According to r2SCAN, VBiCaO5 in Pbca, No. 61 has an E_f of -2.52 eV/atom.